DFT results

DFT (r2SCAN) run on Pd₃Mg₂La₃ (#193) finished: (V_xx − V_yy)/V_zz at the Pd site = 0.12, magnitude of C_Q(Pd) = 196 MHz, highest-frequency Pd NQR line = 58.7 MHz
DFT (r2SCAN) run on ZnPt₂W (#123) finished: (V_xx − V_yy)/V_zz at the W site = 0.00, main component V_zz of the EFG tensor at Zn = -1.63 ×10²¹ V/m², (V_xx − V_yy)/V_zz at the Zn site = 0.00, magnitude of C_Q(Zn) = 4.80 MHz, highest-frequency Zn NQR line = 1.44 MHz
DFT (r2SCAN) run on U₃SrCs₄O₁₂ (#229) finished: (V_xx − V_yy)/V_zz at the U site = 0.00
DFT (r2SCAN) run on Pa₄Na₃KO₁₂ (#204) finished: (V_xx − V_yy)/V_zz at the Pa site = 0.00, main component V_zz of the EFG tensor at O = -0.126 ×10²¹ V/m², (V_xx − V_yy)/V_zz at the O site = 0.07, magnitude of C_Q(O) = 0.078 MHz, highest-frequency O NQR line = 0.023 MHz
r²SCAN+rVV10 run on ThIBr (#156) finished: (V_xx − V_yy)/V_zz at the Br site = 0.00
r²SCAN+U+rVV10 run on Cs4NaCr3Br12 (Im-3m) finished: (V_xx − V_yy)/V_zz at the Cr site = 0.00, magnitude of C_Q(Cr) = 7.92 MHz, highest-frequency Cr NQR line = 3.96 MHz
DFT (r2SCAN) run on Au₂Zr₃Hf (#99) finished: (V_xx − V_yy)/V_zz at the Hf site = 0.00
r²SCAN+rVV10 run on TlAg2OsCl8 (P-1) finished: (V_xx − V_yy)/V_zz at the Tl site = 0.99, main component V_zz of the EFG tensor at Ag = 7.02 ×10²¹ V/m², (V_xx − V_yy)/V_zz at the Ag site = 0.41